Simulation summary

HSE06 + spin-orbit coupling run on Zn₀.₁₂₅Cd₀.₂₅Mg₀.₆₂₅S₀.₁₂₅Se₀.₈₇₅/CdS₀.₇₅Se₀.₁₈₇₅Te₀.₀₆₂₅ on a (001) InP substrate finished: electron barrier from the first layer into the second = -0.792 eV, hole barrier from the first layer into the second = -0.346 eV, calculated first layer's gap = 2.768 eV, calculated second layer's gap = 1.631 eV